At the DFT (r2SCAN) level, a (114) slab of ScPt5Al2 in I4/mmm shows a work function φ of 4.92 eV.